DFT results

We ran r2SCAN on Tm$_{2}$Ni$_{3}$Si$_{5}$ in Ibam and found that its 44 component of the elastic stiffness tensor in Voigt notation is 99.2 GPa, its 55 component of the elastic stiffness tensor in Voigt notation is 81.6 GPa and its 66 component of the elastic stiffness tensor in Voigt notation is 104 GPa.

When PuHgInSb in Pmmm is calculated with r2SCAN+rVV10, the Pu 6d orbital occupancy per atom is 2.8, the E$_{F}$-referenced center of mass of the occupied Pu 6d partial DOS is -3.44 eV, the Pu 5f orbital occupancy per atom is 5.5, the E$_{F}$-referenced center of mass of the occupied Pu 5f partial DOS is -1.01 eV, the Hg 5d orbital occupancy per atom is 9.9 and the E$_{F}$-referenced center of mass of the occupied Hg 5d partial DOS is -7.71 eV.